r2SCAN+rVV10 gives trigonal SrCu2GeS4 (No. 154) a density of 4.23 g/cm³, an energy above competing phases of -7 meV/atom and a cohesive energy of 4.27 eV/atom. As measured, SrCu2GeS4 (trigonal) has a density of 4 g/cm³ (directly measured, not X-ray).
HSE06+D3 predicts that monoclinic Ti2SeS2 (No. 15) has a density of 4.31 g/cm³.
HSE06 predicts that rhombohedral AgGeP (No. 160) has a density of 5.225 g/cm³, a mean distance to the nearest neighbour of 2.371 Å, a lattice constant a of 3.590 Å, a lattice constant c of 18.07 Å and a mean distance from the Ge site to its 4 nearest neighbours of 2.385 Å.
r2SCAN+rVV10 gives amorphous Ta75La25 oxide (remark: a learned potential made the glass) a density of 7.59 g/cm³.
r2SCAN gives rhombohedral PdPtAg2 (No. 166) a density of 13.39 g/cm³, an energy above competing phases of 1 meV/atom and a states at Fermi level of 0.42 per eV per atom.
r2SCAN+rVV10 predicts that cubic La2FeTe4 (No. 227) has a density of 5.46 g/cm³, an energy above competing phases of 239 meV/atom, a cohesive energy of 4.51 eV/atom and a states at Fermi level of 0.02 per eV per atom.
r2SCAN predicts that triclinic Fe9Ga7O24 (No. 1) has a density of 5.47 g/cm³, an energy above competing phases of 29 meV/atom and a cohesive energy of 5.08 eV/atom.
r2SCAN predicts that trigonal MnFe5Ge3 (No. 162) has a density of 8.10 g/cm³.
r2SCAN predicts that glassy Co71B16Nb13 (remark: a learned potential made the glass) has a density of 8.522 g/cm³ and a formation energy of 0.000 eV/atom.
HSE06 gives tetragonal AgYF4 (No. 123) a density of 5.211 g/cm³, a mean distance to the nearest neighbour of 2.334 Å, a lattice constant a of 3.828 Å, a lattice constant c of 5.933 Å and a mean distance from the Y site to its 8 nearest neighbours of 2.287 Å.
r2SCAN predicts that cubic BaWO3 (No. 221) has a density of 9.21 g/cm³, an energy above competing phases of 145 meV/atom, a cohesive energy of 6.28 eV/atom and a states at Fermi level of 0.27 per eV per atom.
r2SCAN+D4 predicts that triclinic WNCl3 (No. 2) has a density of 4.01 g/cm³ and an energy above competing phases of -6 meV/atom.
r2SCAN+U gives tetragonal Rb4AgCuTiF12 (No. 109) a density of 4.08 g/cm³ and an energy above competing phases of 34 meV/atom.
r2SCAN predicts that monoclinic ZrSnO4 (No. 13) has a density of 6.23 g/cm³, an energy above competing phases of 31 meV/atom and a cohesive energy of 6.16 eV/atom.
r2SCAN+rVV10 predicts that As45Se55 glass (remark: a learned potential made the glass) has a density of 4.42 g/cm³.
r2SCAN+rVV10 predicts that triclinic CaHf15O31 (No. 1) has a density of 9.62 g/cm³, an energy above competing phases of 52 meV/atom and a cohesive energy of 7.86 eV/atom.
HSE06 predicts that triclinic Ag2CdSiS3Te (No. 1) has a density of 4.874 g/cm³ and a mean distance to the nearest neighbour of 2.339 Å.
r2SCAN gives cubic Fe12CoGe3 (No. 221) a density of 8.19 g/cm³.
r2SCAN gives orthorhombic RbAgSnBi2 (No. 26) a density of 7.07 g/cm³, an energy above competing phases of 99 meV/atom, a cohesive energy of 2.40 eV/atom and a states at Fermi level of 0.28 per eV per atom.
HSE06 gives monoclinic Lu4Te3S4 (No. 12) a density of 6.921 g/cm³, a mean distance to the nearest neighbour of 2.708 Å, a lattice constant a of 6.621 Å, a lattice constant b of 13.65 Å, a lattice constant c of 6.614 Å and a β of the conventional cell of 103.6 °.
r2SCAN+U predicts that orthorhombic Sr3VO5 (No. 54) has a density of 5.13 g/cm³ and an energy above competing phases of 0 meV/atom.
r2SCAN predicts that trigonal ordered Sn0.8Si0.2 (No. 143) has a density of 5.24 g/cm³, an energy above competing phases of 71 meV/atom, a cohesive energy of 3.47 eV/atom and a states at Fermi level of 0.05 per eV per atom.
r2SCAN+rVV10 gives monoclinic Bi2IrVTe6 (No. 7) a density of 8.20 g/cm³, an energy above competing phases of 75 meV/atom and a cohesive energy of 3.56 eV/atom.
r2SCAN predicts that rhombohedral PdAu3Al4 (No. 146) has a density of 10.56 g/cm³, an energy above competing phases of 66 meV/atom, a cohesive energy of 4.07 eV/atom and a states at Fermi level of 0.21 per eV per atom.
r2SCAN+D4 predicts that monoclinic TeO2 (No. 14) has a density of 5.59 g/cm³ and an energy above competing phases of 21 meV/atom. Experiment gives TeO2 (α, P41212) a density of 6.02 g/cm³.
r2SCAN predicts that orthorhombic Hf2ZrO3N2 (No. 63) has a density of 7.73 g/cm³, an energy above competing phases of 21 meV/atom and a cohesive energy of 7.50 eV/atom.
r2SCAN gives monoclinic Nb2PdSe6 (No. 12) a density of 6.05 g/cm³, an energy above competing phases of -2 meV/atom, a cohesive energy of 4.38 eV/atom and a states at Fermi level of 0.17 per eV per atom.
r2SCAN gives Zn2AlO3F (P41) a density of 5.12 g/cm³, an energy above competing phases of 55 meV/atom and a cohesive energy of 4.70 eV/atom.
r2SCAN+rVV10 gives amorphous Si40Y32Al28 oxynitride with 13% N (remark: a learned potential made the glass) a density of 3.62 g/cm³.
PBEsol predicts that orthorhombic Sb2Te5 (No. 43) has a density of 5.403 g/cm³, a mean distance to the nearest neighbour of 2.881 Å, a lattice constant a of 15.50 Å, a lattice constant b of 34.06 Å, a lattice constant c of 4.106 Å and a mean distance from the Te site to its first shell of neighbours of 2.903 Å.
r2SCAN predicts that tetragonal Sr2CuIn7 (No. 115) has a density of 6.38 g/cm³.
r2SCAN predicts that orthorhombic ordered Ta0.2Nb0.8C (No. 71) has a density of 9.06 g/cm³, an energy above competing phases of 11 meV/atom, a cohesive energy of 7.81 eV/atom and a states at Fermi level of 0.35 per eV per atom.